Computed values

When Ga2Hg5Se8 (I-4m2) is calculated with r2SCAN+rVV10, the density is 7.25 g/cm³, the energy above competing phases is 21 meV/atom and the cohesive energy is 2.47 eV/atom. In the lab, Ga2Hg5Se8 (cubic) shows a density of 7.3806 g/cm³ (X-ray density). When a vacancy on the Cl sublattice (VCl) in LiCl·H2O (Cmcm) is calculated with DD-RSH-CAM, the transition level above valence band (+1/-1) is 6.14 eV and the transition level below conduction band (+1/-1) is 3.11 eV. When MgRuY (P2_1/c) is calculated with DFT-r2SCAN, the resistivity times mean free path along worst axis is 28.3 ×10⁻¹⁶ Ω m². When BiCl6Ga (P312) is calculated with HSE06+D3, the volume is 28.7 Å³ per atom. When SnTa2 (I4/mmm) is calculated with DFT-r2SCAN, the plasma frequency is 4.40 eV, the rms Fermi velocity is 6.17 ×10⁵ m/s, the resistivity times mean free path is 16.9 ×10⁻¹⁶ Ω m², the lowest plasma frequency is 4.18 eV, the highest plasma frequency is 4.82 eV and the resistivity times mean free path along best axis is 14.5 ×10⁻¹⁶ Ω m². We ran DFT-r2SCAN on O5Ru2 (C2/m) and found that its volume is 12.4 Å³ per atom. When Cl4CoLi2 (P2/m) is calculated with r2SCAN+U, the mean on site force constant (Li) is 24 N/m, the mean on site force constant (Co) is 106 N/m and the mean on site force constant (Cl) is 66 N/m. We ran DFT-r2SCAN on T-lanthanum cuprate (I4/mmm) and found that its net moment is 0.00 μB per atom. When Ta7Te12 (C2/m) is calculated with r2SCAN+rVV10, the exfoliation energy is 25.5 meV/Å², the exfoliation energy is 47 meV/atom, the layer states at Fermi level is 0.45 per eV per atom, the layer work function is 5.16 eV and the layer net moment is 0.37 μB per formula unit. When a Li-on-Sr substitution (LiSr) in delta′-strontium metasilicate (Wyckoff site 4e at 0.22, 0.1, 0.13, growth conditions giving the lowest defect formation energy) is calculated with r2SCAN with HSE06 band edges (remark: further charges may be stable), the formation energy with Fermi level in mid gap is 0.27 eV. We ran DFT-r2SCAN on CuMgZr2 (P4mm) and found that its bulk modulus is 77 GPa. When BaCoMoP2 (I-4m2) is calculated with DFT-r2SCAN, the mean Bader charge (Ba) is 1.32 e, the mean Bader charge (Mo) is 0.75 e, the mean Bader charge (Co) is 0.16 e and the mean Bader charge (P) is -1.11 e. When FrBi5S8 (C2/m) is calculated with r2SCAN+rVV10, the electrons per atom (filled shells, Bi 6s) is 2.0, the band centre from the valence band top (filled shells, Bi 6s) is -9.93 eV, the electrons per atom (filled shells, Bi 6p) is 2.2, the electrons per atom (filled shells, S 3p) is 4.7 and the band centre from the valence band top (filled shells, S 3p) is -2.21 eV. We ran r2SCAN+U on BaIrNiO6 (P312) and found that its quadrupole coupling size (Ni) is 0.472 MHz, its highest NQR line (Ni) is 0.273 MHz, its field gradient Vzz (O) is -7.89 ×10²¹ V/m², its field gradient's asymmetry (O) is 0.75, its quadrupole coupling size (O) is 4.88 MHz and its highest NQR line (O) is 1.35 MHz. We ran r2SCAN+rVV10 on FH5NO4PSn (Pnma) and found that its energy above hull is 0.0 meV/atom, its cohesive energy is 4.24 eV/atom, its density is 3.22 g/cm³ and its formation energy with spin-orbit coupling is -1.482 eV/atom. We ran r2SCAN+U on dicalcium manganate (Ca2MnO4) (I4/mmm) and found that its largest spin moment within a sphere is 2.47 μB. When it is measured, the ordered moment is 2 μB (tetragonal, for Mn, 4.2 K).